formula, functional, remark, n-type SBH [eV], p-type SBH [eV]
B2 TiTc(110)/pyrochlore lanthanum zirconate (110) stack, r²SCAN+rVV10 with HSE06 band edges, this method failed a lab check: a barrier's change between two metals on one substrate, 1.66, 3.89
Heusler Co2MnGe(100)/rhombohedral copper aluminum oxide (01-12) stack, r²SCAN+rVV10 with HSE06 band edges, this method failed a lab check: a barrier's change between two metals on one substrate, 1.59, 1.90
"interface between titanium monosilicide and silicon(110), with Be segregation", r²SCAN with HSE06 band edges, this method failed its lab check, 0.47, 0.65
rhombohedral antimony(0001)/X1-La2SiO5(100) stack, r²SCAN+rVV10 with HSE06 band edges, this method failed a lab check: a barrier's change between two metals on one substrate, 3.66, 2.58
monolayer WS2 on TaN(100), r²SCAN+rVV10 with HSE06 band edges, "this method failed a lab check: a barrier's change between two contacts, against spectra", 0.365, 1.70
interface between MoAl5 and aluminum nitride (000-1), r²SCAN with HSE06 band edges, this method failed its lab check, 2.14, 3.46
"interface between iridium monosilicide and silicon(110), with P segregation", r²SCAN with HSE06 band edges, this method failed its lab check, 0.35, 0.77
orthorhombic ZrPtGe(001)/titanium dioxide (110) (P4_2/mnm) stack, r²SCAN+rVV10 with HSE06 band edges, this method failed a lab check: a barrier's change between two metals on one substrate, 0.424, 2.95
D03 triiron silicide (111)/hexagonal scandium oxysulfide (0001) stack, r²SCAN+rVV10 with HSE06 band edges, this method failed a lab check: a barrier's change between two metals on one substrate, 0.71, 2.54
fcc silver(111)/trigonal SrMg2As2(0001) stack, r²SCAN+rVV10 with HSE06 band edges, this method failed a lab check: a barrier's change between two metals on one substrate, 0.977, 0.881
orthorhombic V6Si5(110)/palmierite-type strontium orthovanadate (01-12) stack, r²SCAN+rVV10 with HSE06 band edges, this method failed a lab check: a barrier's change between two metals on one substrate, 0.78, 4.45
monoclinic tantalum diantimonide (001)/rhombohedral RbErO2(10-14) stack, r²SCAN+rVV10 with HSE06 band edges, this method failed a lab check: a barrier's change between two metals on one substrate; 4f levels left out, 0.42, 4.67